rubidium sodium magnesium fluoride Rb3Na2MgF9 (P-3m1) by r2SCAN => Drude plasma frequency 0.81 eV, r.m.s. Fermi speed 0.65 ×10⁵ m/s, product of resistivity and mean free path 55.7 ×10⁻¹⁶ Ω m², plasma frequency along the direction where it is lowest 0.15 eV, Drude plasma energy (maximum over directions) 0.99 eV, product of resistivity and electron mean free path along the most favourable axis 37.8 ×10⁻¹⁶ Ω m²
Mg6ZnGa2 (C2/m) by r2SCAN => mean Bader atomic volume of magnesium 9.6 Å3, mean Bader atomic volume of zinc 30.2 Å3, mean Bader atomic volume of gallium 42.1 Å3
Cu5Zn4 intermetallic (I4/mmm) by r2SCAN => mean Bader atomic volume of copper 12.3 Å3, mean Bader atomic volume of zinc 12.6 Å3
amorphous MgO-Al2O3-HfO2 (29.4 mol% HfO2 and 22.7 mol% Al2O3, balance MgO) by r2SCAN+rVV10 (remark: a learned potential made the glass; this method failed its lab check; its conductivities tend to be low) => κ_AF at room temperature 1.05 W m⁻¹ K⁻¹, α(300 K) 0.409 mm²/s
AuAg2Pt3Ca3Sr3 (C2), (100) plane strained biaxially by +1.2% by r2SCAN => minimum optical phonon frequency ω_min at the Γ point (imaginary modes negative) 51.20 cm-1
SnZnAsP (I212121), substitutional aluminum impurity at the zinc site (AlZn) by r2SCAN with HSE06 band edges => E_c − ε(+/0) 0.01 eV
francium nickel hydride Fr2NiH6 (Fm-3m) by r2SCAN => E_above_hull 0.0 meV/atom, crystal density 4.72 g/cm3, ΔE_f with SOC -0.234 eV per atom
Fe(110) on Sc2O3(110) (bixbyite structure) by r2SCAN+rVV10 => equilibrium interface separation d_eq 1.78 Å